Simulation summary

SrAu2BiSb in P2_1/m was studied in r²SCAN+rVV10 (remark: metallic, and in good metals electrons carry most of the heat), where its bulk over shear modulus equals 3.22, its longitudinal sound speed equals 3.07 km/s, its transverse sound speed equals 1.44 km/s, its mean sound speed equals 1.62 km/s, its Debye temperature equals 162 K and its minimum lattice thermal conductivity equals 0.37 W/(m K).